Simulation summary

Task: estimate the r²SCAN result for LiGaTi₂O₆ (Cm).
Answer: unit cell volume 201.2 Å³ and number of atoms in the cell 20

Q: What does r²SCAN give for RuVO₄ (P2₁)?
A: The unit cell volume (12 atoms) is 120.2 Å³ and the volume per atom is 10.02 Å³.

Q: What does EAM (force field) give for CuAl₃ (C2/c)?
A: The unit cell volume is 248.9 Å³, the number of atoms in the cell is 16 and the volume per atom is 15.56 Å³.

Task: estimate the r2SCAN+rVV10 result for Rb₃LaBi₂Te₆ (C2/m).
Answer: unit cell volume (Z = 2) 937.4 Å³

Q: What does r2SCAN+rVV10 give for Cs₂PdAuBr₆ (I4/mmm)?
A: The unit cell volume is 604.4 Å³ and the number of formula units Z is 2.

Task: estimate the r²SCAN result for Cu₈Te₃SeS₄ (P1).
Answer: unit cell volume 321.6 Å³, number of formula units Z 1 and volume per atom 20.10 Å³

Task: estimate the GGA-PBEsol result for GaAl₃As₂Sb₂ (Pm).
Answer: unit cell volume 207.1 Å³ and number of formula units Z 1

Task: estimate the r²SCAN result for MnRu₂O₆ (P4₂/mnm).
Answer: unit cell volume (18 atoms) 182.2 Å³

Task: estimate the r2SCAN+rVV10 result for RbLiHgBr₄ (P2₁/m).
Answer: unit cell volume (14 atoms) 425.5 Å³ and volume per atom 30.39 Å³

Task: estimate the r2SCAN+rVV10 result for LiHfCoSn (F-43m).
Answer: unit cell volume (16 atoms) 238.7 Å³

Q: What does HSE06 give for Cu2HgO2 (P41212)?
A: The unit cell volume is 294.0 Å³, the number of formula units Z is 4 and the volume per atom is 14.70 Å³.

Task: estimate the GGA-PBE result for dreyerite (BiVO₄).
Answer: unit cell volume (Z = 4) 354.7 Å³ and volume per atom 14.78 Å³

Q: What does PET-OMat-S+D3(BJ) (machine-learned potential) give for Bi2Sb2SeSTe4 (P2/m)?
A: The unit cell volume is 303.0 Å³, the number of formula units Z is 1 and the volume per atom is 30.30 Å³.

Q: What does rev-vdW-DF2 give for ordered Sc₀.₂₅In₀.₅Al₀.₂₅N (R3m)?
A: The unit cell volume (hexagonal axes, 24 atoms) is 272.2 Å³.

Q: What does HSEsol give for BaZnOSe (Cmcm)?
A: The unit cell volume (16 atoms) is 322.9 Å³ and the volume per atom is 20.18 Å³.

Q: What does r2SCAN-L give for alpha-Zn₃P₂?
A: The unit cell volume is 737.6 Å³ and the number of formula units Z is 8.

Task: estimate the r²SCAN result for Rb₆Al₃H₄F₁₁ (P4̄2m).
Answer: unit cell volume 477.8 Å³, number of formula units Z 1 and volume per atom 19.91 Å³

Task: estimate the r²SCAN result for Ag₂₄CrSb₇O₃₂ (P1).
Answer: unit cell volume (Z = 1) 881.9 Å³

Task: estimate the TM result for Heusler MgNi₂In (Fm3̄m).
Answer: unit cell volume 226.0 Å³, number of formula units Z 4 and volume per atom 14.12 Å³

Q: What does HSE06 give for Sr2Pd3ZnAlGa3 (Cm)?
A: The unit cell volume is 814.9 Å³ and the number of formula units Z is 4.

Q: What does r²SCAN give for Ba₂Sr₆Ca (C2/m)?
A: The unit cell volume (Z = 2) is 1026 Å³.

Task: estimate the r²SCAN result for Ba2RhPt3In4 (P-4m2).
Answer: unit cell volume 241.8 Å³, number of atoms in the cell 10 and volume per atom 24.18 Å³

Task: estimate the CHGNet 0.3.0 (machine-learned potential) result for infinite-layer SrCuO₂ (P4/mmm).
Answer: unit cell volume 54.27 Å³ and number of formula units Z 1

Q: What does GGA-PBE give for MgSn₇ (Fm3̄m)?
A: The unit cell volume (32 atoms) is 871.4 Å³.

Task: estimate the MACE-MPA-0 (machine-learned potential) result for ZrSi₂C₂Sn (Imm2).
Answer: unit cell volume (Z = 2) 188.4 Å³

Q: What does vdW-DF-cx give for Sn₂SeTe (Pmn2₁)?
A: The unit cell volume is 236.7 Å³, the number of formula units Z is 2 and the volume per atom is 29.59 Å³.

Task: estimate the r²SCAN result for Zn(SeCN)₂ (P2₁2₁2₁).
Answer: unit cell volume (Z = 4) 644.6 Å³

Task: estimate the r²SCAN result for Li₂YAlSeS₃ (Pm).
Answer: unit cell volume (8 atoms) 151.8 Å³

Task: estimate the r2SCANh result for SrTeO4 (Pbcn).
Answer: unit cell volume 367.2 Å³, number of atoms in the cell 24 and volume per atom 15.30 Å³

Task: estimate the HSE03 result for Ni2CuIn5 (Imm2).
Answer: unit cell volume 321.1 Å³ and number of atoms in the cell 16

Q: What does r²SCAN give for Ta₂CrB₂ (P4/mbm)?
A: The unit cell volume is 112.8 Å³ and the number of atoms in the cell is 10.

Q: What does GGA-PBE give for Co₃Cu₃Sn₂ (R3̄m)?
A: The unit cell volume (hexagonal axes) is 331.3 Å³ and the number of atoms in the cell is 24.